Calculated properties

| Compound | Symmetry | Theory | Remark | Total spin moment [μB per formula unit] |
|---|---|---|---|---|
| Li2SiN2 | I-42d | DFT-r2SCAN | - | 0.00 |
| Mn₂Ti₃AlS₈ | R3̄m | DFT-PBEsol | another spin order may be lower | 8.1 |